First-principles data

TiPtSiP [P4/nmm] by MACE-MPA-0 (machine-learned potential) → cell volume (Z = 2) 119.7 Å³, volume per atom 14.96 Å³
CdSb₂O₆ [P-31m] by PET-OMat-S (machine-learned potential) → unit-cell volume 121.1 Å³, number of formula units Z 1, volume per atom 13.45 Å³
Chevrel-phase Mo₆AgSe₈ by hybrid DFT (HSE06) → unit-cell volume (hexagonal axes) 942.5 Å³, number of atoms in the cell 45
Ag₃HfF₈ [Pm-3m] by DFT (r2SCAN) → cell volume 160.9 Å³, number of formula units Z 1